Computed values

Compound, Space group, Theory, Result
Sr₂ZrNbO₆, P4/mmm, MACE-MPA-0 (machine-learned potential), volume of the conventional unit cell 141.9 Å³; number of atoms in the cell 10
Y4Ti3O12, R-3, MACE-MPA-0 (machine-learned potential), "volume of the conventional unit cell (hexagonal axes, Z = 3) 663.9 Å³"
Hf₄Mo₃, C2/m, r2SCAN, volume of the conventional unit cell 263.4 Å³; number of formula units Z 2
V₅Mo₄, P3̄m1, r2SCAN+SOC, volume of the conventional unit cell 127.7 Å³; number of formula units Z 1; volume per atom 14.18 Å³
ordered RbI₀.₇₅Br₀.₂₅, R3̄m, r2SCAN+rVV10, volume of the conventional unit cell (hexagonal axes) 956.9 Å³; number of atoms in the cell 24
Rb₃CoCl₅, I4/mcm, r2SCAN+U+rVV10, volume of the conventional unit cell (Z = 4) 1056 Å³
pre-perovskite PbTiO3, I4/m, PET-OMAD-S (machine-learned potential), volume of the conventional unit cell 583.1 Å³; number of atoms in the cell 40
RbCdAs, P4/nmm, PBE, volume of the conventional unit cell (6 atoms) 183.6 Å³; volume per atom 30.60 Å³
FeS, P42/mnm, r2SCAN+rVV10, volume of the conventional unit cell (Z = 4) 148.6 Å³
KBiP₂Se₆, P2₁, r2SCAN+rVV10, volume of the conventional unit cell (Z = 2) 540.2 Å³; volume per atom 27.01 Å³
Ba₂HfTiRh₂P₄, C222, mBEEF, volume of the conventional unit cell 428.4 Å³; number of formula units Z 2
Ti₂CuAl, Pmmm, PET-OMat-S (machine-learned potential), volume of the conventional unit cell (Z = 1) 60.80 Å³
ordered Hf₀.₅Zr₁.₅O, C2/m, r2SCAN, volume of the conventional unit cell 377.5 Å³; number of atoms in the cell 24
MgCoPdO₃, P2₁/m, r2SCAN+U, volume of the conventional unit cell (Z = 2) 121.8 Å³
Ni₂Au, P3̄m1, PET-OMat-S (machine-learned potential), volume of the conventional unit cell 40.41 Å³; number of atoms in the cell 3; volume per atom 13.47 Å³
scandium(III) telluride, R3̄, WC, volume of the conventional unit cell (hexagonal axes) 872.2 Å³; number of atoms in the cell 30
V2WMoS8, Pmm2, PBE+D3(BJ), volume of the conventional unit cell 202.2 Å³; number of atoms in the cell 12
half-Heusler ZrCoSb, F-43m, PBEsol, volume of the conventional unit cell (12 atoms) 218.6 Å³
Ti₃NbSi₂, Cmcm, PET-OMAD-S (machine-learned potential), volume of the conventional unit cell 367.3 Å³; number of atoms in the cell 24; volume per atom 15.30 Å³
Ca2HgNSb, P4/mmm, PET-MAD-S 1.6 (machine-learned potential), volume of the conventional unit cell (5 atoms) 108.9 Å³; volume per atom 21.78 Å³
HgPd₂Se₃, P3̄m1, r2SCAN+rVV10, volume of the conventional unit cell (12 atoms) 247.9 Å³
AgBe2(BO3)F2, R32, r2SCAN, "volume of the conventional unit cell (hexagonal axes, 27 atoms) 270.0 Å³"
Tl2SnF2Br3Cl, Cm, rev-vdW-DF2, volume of the conventional unit cell 486.4 Å³; number of formula units Z 2; volume per atom 27.02 Å³
Ga₄Al₂N₃As₃, R3, PBEsol, "volume of the conventional unit cell (hexagonal axes, Z = 3) 586.2 Å³"
TaNbCu₃Al₃, P4mm, PET-OMAD-S (machine-learned potential), volume of the conventional unit cell 115.8 Å³; number of atoms in the cell 8
ordered Ta₀.₂₅Nb₀.₇₅P, Cm, PBEsol, volume of the conventional unit cell (16 atoms) 238.7 Å³
BaTl₃, Cmcm, r2SCAN, volume of the conventional unit cell (16 atoms) 528.3 Å³
KSr₄Ag₂Si₂Cl₂F, R3̄m, r2SCAN+rVV10, "volume of the conventional unit cell (hexagonal axes, 36 atoms) 926.6 Å³"
Sc₄HfCu, P4/mmm, WC, volume of the conventional unit cell (6 atoms) 126.0 Å³
ZrW2MoC4, C2/m, MACE-MPA-0 (machine-learned potential), volume of the conventional unit cell 176.9 Å³; number of atoms in the cell 16
Zr₂TiGeO₈, I4̄, r2SCAN, volume of the conventional unit cell 254.9 Å³; number of atoms in the cell 24
Ti2AgGa2Al3, Pmmm, r2SCAN, volume of the conventional unit cell (8 atoms) 125.0 Å³